Within r2SCAN+rVV10, AlPbKCl6 [#149] is found to have a convex hull distance ΔE_hull of 91 meV atom⁻¹, an E_coh per atom of 3.52 eV atom⁻¹, a mass density of 3.10 g cm⁻³ and a formation energy with SOC of -1.752 eV atom⁻¹.
C11H6Fe3N2O8S2 [P-1] was studied in r2SCAN+rVV10, where its convex hull distance ΔE_hull equals 284 meV atom⁻¹, its E_coh per atom equals 5.25 eV atom⁻¹ and its mass density equals 2.10 g cm⁻³.
Within r2SCAN, PdHgBi2O6 [#146] is found to have a convex hull distance ΔE_hull of 83 meV atom⁻¹, an E_coh per atom of 3.43 eV atom⁻¹, a mass density of 9.62 g cm⁻³ and a formation energy with SOC of -0.721 eV atom⁻¹.
Within r2SCAN+U, TaMnMg2O6 [#1] is found to have a convex hull distance ΔE_hull of 44 meV atom⁻¹, a mass density of 5.95 g cm⁻³ and a formation energy with SOC of -2.851 eV atom⁻¹.
GaMnFrF6 [#74] was studied in r2SCAN+U, where its convex hull distance ΔE_hull equals 0.0 meV atom⁻¹, its mass density equals 5.22 g cm⁻³ and its formation energy with SOC equals -3.024 eV atom⁻¹.
Within r2SCAN+U, NaCdNpBr6 [P-31c] is found to have a convex hull distance ΔE_hull of 40 meV atom⁻¹ and a mass density of 4.76 g cm⁻³.
Pa2MnS6 [#58] was studied in r2SCAN+rVV10, where its convex hull distance ΔE_hull equals 71 meV atom⁻¹, its E_coh per atom equals 5.52 eV atom⁻¹, its mass density equals 5.32 g cm⁻³ and its formation energy with SOC equals -1.571 eV atom⁻¹.
Within r2SCAN, Ca6N3HBr2 [P-3m1] is found to have a convex hull distance ΔE_hull of 6 meV atom⁻¹, an E_coh per atom of 4.06 eV atom⁻¹ and a mass density of 3.25 g cm⁻³.
HgCuLi2F6 [#14] was studied in r2SCAN+U, where its convex hull distance ΔE_hull equals 46 meV atom⁻¹, its mass density equals 5.67 g cm⁻³ and its formation energy with SOC equals -2.274 eV atom⁻¹.
LaLi2IO6 [#148] was studied in r2SCAN, where its convex hull distance ΔE_hull equals 0.0 meV atom⁻¹, its E_coh per atom equals 4.43 eV atom⁻¹, its mass density equals 4.97 g cm⁻³ and its formation energy with SOC equals -1.884 eV atom⁻¹.
Within r2SCAN, MgS [R3m] is found to have a convex hull distance ΔE_hull of 26 meV atom⁻¹, an E_coh per atom of 3.98 eV atom⁻¹ and a mass density of 2.06 g cm⁻³. When MgS (Fm-3m) is measured, the cohesive energy is 739 kJ/mol (heats of formation) and the density is 2.7 g/cm³.
Within r2SCAN, Mg3BO6H3 [#176] is found to have a convex hull distance ΔE_hull of 11 meV atom⁻¹, an E_coh per atom of 5.01 eV atom⁻¹ and a mass density of 2.74 g cm⁻³.
Within r2SCAN+rVV10, ZnCdRb2P2 [#187] is found to have a convex hull distance ΔE_hull of 41 meV atom⁻¹, an E_coh per atom of 2.43 eV atom⁻¹ and a mass density of 4.10 g cm⁻³.
Within r2SCAN, MoBa3O6 [#14] is found to have a convex hull distance ΔE_hull of 23 meV atom⁻¹, an E_coh per atom of 5.67 eV atom⁻¹ and a mass density of 5.94 g cm⁻³.
Cd2Ba2O2SeS [#156] was studied in r2SCAN+rVV10, where its convex hull distance ΔE_hull equals 2 meV atom⁻¹, its E_coh per atom equals 4.23 eV atom⁻¹ and its mass density equals 5.50 g cm⁻³.
Rb3GePSe7 [#2] was studied in r2SCAN+rVV10, where its convex hull distance ΔE_hull equals 0.0 meV atom⁻¹, its E_coh per atom equals 3.22 eV atom⁻¹ and its mass density equals 4.00 g cm⁻³.
InAc2SbO7 [#74] was studied in r2SCAN, where its convex hull distance ΔE_hull equals 0.0 meV atom⁻¹, its E_coh per atom equals 5.58 eV atom⁻¹, its mass density equals 8.08 g cm⁻³ and its formation energy with SOC equals -2.679 eV atom⁻¹.
Within r2SCAN, InLa2SbO7 [#74] is found to have a convex hull distance ΔE_hull of 0.0 meV atom⁻¹, an E_coh per atom of 5.70 eV atom⁻¹, a mass density of 6.68 g cm⁻³ and a formation energy with SOC of -2.729 eV atom⁻¹.
Within r2SCAN, Rb2NaCeF8 [I-4m2] is found to have a convex hull distance ΔE_hull of 98 meV atom⁻¹, an E_coh per atom of 4.26 eV atom⁻¹ and a mass density of 3.79 g cm⁻³.
Within r2SCAN, CuBiF6 [#225] is found to have a convex hull distance ΔE_hull of 44 meV atom⁻¹, an E_coh per atom of 3.52 eV atom⁻¹, a mass density of 4.63 g cm⁻³ and a formation energy with SOC of -2.017 eV atom⁻¹.
K2GeOS2 [C2/m] was studied in r2SCAN+rVV10, where its convex hull distance ΔE_hull equals 18 meV atom⁻¹, its E_coh per atom equals 3.90 eV atom⁻¹ and its mass density equals 2.58 g cm⁻³.
CrAgF6 [#2] was studied in r2SCAN+U, where its convex hull distance ΔE_hull equals 0.0 meV atom⁻¹ and its mass density equals 4.41 g cm⁻³.
Ba6AgAu2P [R3] was studied in r2SCAN, where its convex hull distance ΔE_hull equals 67 meV atom⁻¹, its E_coh per atom equals 3.16 eV atom⁻¹, its mass density equals 5.04 g cm⁻³ and its formation energy with SOC equals -0.626 eV atom⁻¹.
ZnKSb [#187] was studied in r2SCAN+rVV10, where its convex hull distance ΔE_hull equals 13 meV atom⁻¹, its E_coh per atom equals 2.29 eV atom⁻¹, its mass density equals 4.07 g cm⁻³ and its formation energy with SOC equals -0.486 eV atom⁻¹.
Within r2SCAN+rVV10, AlNaFr2Sb2 [#72] is found to have a convex hull distance ΔE_hull of 0.0 meV atom⁻¹, a mass density of 5.46 g cm⁻³ and a formation energy with SOC of -0.609 eV atom⁻¹.
CuIrLi2H6 [#164] was studied in r2SCAN, where its convex hull distance ΔE_hull equals 39 meV atom⁻¹, its E_coh per atom equals 3.14 eV atom⁻¹, its mass density equals 4.72 g cm⁻³ and its formation energy with SOC equals -0.317 eV atom⁻¹.
Within r2SCAN, BaCa2MgSi2O8 [P-3] is found to have a convex hull distance ΔE_hull of 0.0 meV atom⁻¹, an E_coh per atom of 6.12 eV atom⁻¹ and a mass density of 4.08 g cm⁻³.
Cs2TlMn2Cl7 [I4/mmm] was studied in r2SCAN+U+rVV10, where its convex hull distance ΔE_hull equals 24 meV atom⁻¹, its mass density equals 4.04 g cm⁻³ and its formation energy with SOC equals -1.804 eV atom⁻¹.
C14H13N3O4S [P-1] was studied in r2SCAN+rVV10, where its convex hull distance ΔE_hull equals 359 meV atom⁻¹, its E_coh per atom equals 4.88 eV atom⁻¹ and its mass density equals 1.61 g cm⁻³.
Within r2SCAN+rVV10, Zn2YCsCl8 [#148] is found to have a convex hull distance ΔE_hull of 26 meV atom⁻¹, an E_coh per atom of 3.60 eV atom⁻¹ and a mass density of 3.27 g cm⁻³.
Within r2SCAN+U, MoNiSr2O6 [#14] is found to have a convex hull distance ΔE_hull of 0.0 meV atom⁻¹ and a mass density of 5.80 g cm⁻³.
Within r2SCAN+rVV10, Hg3FrCl7 [#12] is found to have a convex hull distance ΔE_hull of 25 meV atom⁻¹, a mass density of 5.76 g cm⁻³ and a formation energy with SOC of -1.109 eV atom⁻¹.